Calculated properties

Crystal; Symmetry; Case; Functional; Strain energy [meV/atom]; Uniaxial stress σ (positive in tension) [GPa]
monoclinic ordered Cd₀.₂₅Hg₀.₅Zn₀.₂₅S; No. 8; -1.5% uniaxial strain along [100], other dimensions held; LDA; 1.792; -1.655